First-principles data

With r²SCAN, we obtain for NaSbSe2 (C2/c) a unit-cell volume (Z = 4) of 437.8 Å³.
Calculations on cubic Cu (#225) with MEAM (force field) yield a unit-cell volume (4 atoms) of 47.18 Å³.
With r²SCAN, we obtain for cubic Ag2Pd6B (#225) a unit-cell volume of 532.6 Å³, a number of atoms in the cell of 36 and a volume per atom of 14.79 Å³.
Calculations on monoclinic MnPbSi2O6 (#5) with r²SCAN+U yield a unit-cell volume of 537.2 Å³ and a number of atoms in the cell of 40.
With r²SCAN+rVV10, we obtain for LuCo3B2 (P6/mmm) a unit-cell volume of 62.22 Å³ and a number of formula units Z of 1.
Calculations on cubic Be3MgPo4 (#215) with r²SCAN yield a unit-cell volume (Z = 1) of 224.9 Å³.
Calculations on MgO (Fm-3m) with PET-OMAD-S (machine-learned potential) yield a unit-cell volume of 75.07 Å³ and a number of atoms in the cell of 8.
With MACE-MPA-0 (machine-learned potential), we obtain for monoclinic NbSbO5 (#9) a unit-cell volume (Z = 4) of 347.3 Å³.
Calculations on C14 Cr2Ti (#194) with PBEsol yield a unit-cell volume of 155.9 Å³ and a number of atoms in the cell of 12.
Calculations on orthorhombic TiCdO3 (#62) with MACE-MPA-0 (machine-learned potential) yield a unit-cell volume (Z = 4) of 227.1 Å³.
Calculations on SrZn2P2 (P-3m1) with r²SCAN yield a unit-cell volume of 102.3 Å³ and a number of atoms in the cell of 5.
With r²SCAN, we obtain for tetragonal Ga4Zn3NiCa2 (#115) a unit-cell volume (10 atoms) of 182.2 Å³.
Calculations on B3 BeS with HSE06 yield a unit-cell volume of 114.4 Å³ and a number of atoms in the cell of 8.
With r²SCAN+rVV10, we obtain for monoclinic Cu2KCs3P2 (#6) a unit-cell volume of 243.7 Å³, a number of atoms in the cell of 8 and a volume per atom of 30.46 Å³.
Calculations on triclinic KCsSb2SSe3 (#1) with SevenNet-0 (machine-learned potential) yield a unit-cell volume (8 atoms) of 314.2 Å³.
Calculations on tetragonal BiRh2Y5 (#140) with r²SCAN+rVV10 yield a unit-cell volume of 815.4 Å³ and a number of formula units Z of 4.